With DFT (PBEsol), we obtain for TaAgCu [P4/nmm] (-1.5% uniaxial strain along [100], other dimensions held) a DOS near EF (about ±0.2 eV) of 0.414 states/eV per atom, a strain energy Es of 3.337 meV/atom and a uniaxial stress (+ tensile, − compressive) of -4.490 GPa.
Calculations on Mo2ZrN4 [Pnnm] with DFT (r2SCAN) yield a calculated bandgap of 0.00 eV.
With DFT (r2SCAN), we obtain for Sc3GeN [Cmcm] an elastic constant C11 of 211 GPa, an elastic constant C12 of 63.9 GPa, an elastic constant C13 of 71.1 GPa, an elastic constant C22 of 174 GPa, an elastic constant C23 of 71.2 GPa and an elastic constant C33 of 245 GPa.
With hybrid DFT (HSE06), we obtain for As2S5 [Fdd2] an electronic part of the relative permittivity (εel) of 5.08, an index of refraction (n) of 2.25, a linear birefringence of 0.573, a reflectance in the transparent region below the gap of 0.149 and a high-frequency polarizability α∞ of 26.5 Å³ per formula unit. Experimentally, As2S5 (amorphous) has a refractive index of 2.2 (at 633 nm).
With DFT (r2SCAN), we obtain for NbSiO4 [I41/amd] a magnetic moment per atom of 0.00 Bohr magnetons per atom.
Calculations on Cu at infinite dilution in WZr4C5 [C2/m] with DFT (r2SCAN) yield a solution enthalpy ΔH_sol of copper of 1.82 eV, an enthalpy of solution of Cu at saturation of 1.82 eV, a volume change per Cu solute atom of 10.6 Å^3 and a solution enthalpy difference (at saturation minus from the element) of 0.00 eV.
With DFT (r2SCAN), we obtain for Zn6RhNi2 [P-3m1] a ρλ product along the least favorable axis of 14.3 ×10⁻¹⁶ Ω m².
With r²SCAN with HSE06 band edges, we obtain for Li on Ca's site in β-Ca2SiO4 [P21/c] (site 4e at 0.3 0.66 0.57) (remark: further charges may be stable) an emission FWHM at 300 K for electron capture in charge state 0 of 0.86 eV.
With DFT (r2SCAN), we obtain for CaGeO3 [C2/c] a n(Ge 4s) per atom summed over filled states of 0.6, a VBM-referenced center of mass of the occupied Ge 4s partial DOS of -6.99 eV, a n(Ge 4p) per atom summed over filled states of 1.0, a VBM-referenced center of mass of the occupied Ge 4p partial DOS of -3.78 eV, a n(O 2p) per atom summed over filled states of 5.1 and a VBM-referenced center of mass of the occupied O 2p partial DOS of -2.08 eV.
Calculations on Y4TeSeS2 [P2/m] with DFT (r2SCAN) yield an ε″ (interband, 3 eV) of 3.2 and an ε″ (interband, 5 eV) of 7.0.
With DFT (r2SCAN), we obtain for Cu2Al [Cmcm] a mean atoms-in-molecules (AIM) charge on Cu of -0.78 e and a mean atoms-in-molecules (AIM) charge on Al of 1.56 e.
Calculations on YGdP2 [R-3m] with DFT (r2SCAN) yield a local magnetic moment on Gd of 7.01 μB and a local magnetic moment on P of -0.06 μB.
With r²SCAN+U, we obtain for Ca2Fe(PO4)2·4H2O [P-1] a dNN(H–O) of 0.99 Å, a dNN(P–O) of 1.53 Å, a dNN(Fe–O) of 2.03 Å and a dNN(Ca–O) of 2.31 Å.
Calculations on La7Pt2Ag [P4/mbm] with DFT (r2SCAN) yield a N(EF) including spin-orbit coupling of 1.00 per eV per atom.
Calculations on Bi3CuPr5 [P63/mcm] with r²SCAN+rVV10 yield an abs(CQ) for Bi of 107 MHz and a Bi NQR frequency ν_NQR (highest line) of 16.6 MHz.
Calculations on MgYAg2 [P63/mmc] (on the lattice of MgYCu2) with DFT (r2SCAN) yield a DOS near EF (about ±0.2 eV) of 0.631 states/eV per atom.
With DFT (r2SCAN), we obtain for AgCu3Pd4 [P4/mmm] a dNN(Pd–Cu) of 2.58 Å and a dNN(Pd–Ag) of 2.69 Å.
Calculations on a La2Ni3/H-terminated diamond (111) Schottky contact with DFT (r2SCAN) yield an interfacial energy per unit area (γ_int) of -0.19 J/m^2.
With DFT (r2SCAN), we obtain for YPt2Sn [P21/m] a dNN(Pt–Sn) of 2.73 Å and a dNN(Y–Pt) of 2.97 Å.
Calculations on Ba3CaOs2O9 [P-3m1] with DFT (r2SCAN) yield an E_hull of 0.0 meV/atom, a cohesive energy of 5.73 eV per atom, a mass per unit volume of 7.69 g/cm³ and a formation enthalpy with spin-orbit coupling of -2.403 eV per atom.
Calculations on Cs2SrHgF6 [Fm-3m] with DFT (r2SCAN) yield a mean atoms-in-molecules (AIM) charge on Cs of 0.92 e, a mean atoms-in-molecules (AIM) charge on Sr of 1.69 e, a mean atoms-in-molecules (AIM) charge on Hg of 1.31 e and a mean atoms-in-molecules (AIM) charge on F of -0.81 e.
With DFT (r2SCAN), we obtain for TaO5P [Cc] an elastic constant C44 of 31.8 GPa, an elastic constant C55 of 120 GPa, an elastic constant C66 of 66.1 GPa, an elastic constant C15 of -75.0 GPa, an elastic constant C25 of -1.3 GPa and an elastic constant C35 of 12.1 GPa.
With DFT (r2SCAN), we obtain for Al2ZnB28 [P1] an electron density-of-states effective mass of 1.6 m_0, an effective density of states at the conduction band edge at 300 K of 5.1e+19 per cm³, a gap to the next-higher conduction band of 0.45 eV, a hole eff. mass of 1.1 m_0, a hole density-of-states effective mass of 2.2 m_0 and a 300 K effective density of valence-band states NV of 8.2e+19 per cm³.
With DFT (r2SCAN), we obtain for TiMg3SrN4 [Cm] (at 600 K) a third- to second-order force ratio F3/F2 in percent at classical thermal displacements of 21, a percentage contribution of four-phonon processes to the scattering of heat-carrying phonons of 12 and a Wigner coherence term as a percentage of total κL of 10.